First-principles data

We ran r2SCAN+rVV10 on cerium plutonium bromide (CePuBr₅) in #11 and found that its charge-current spin polarization Pj is 100 %.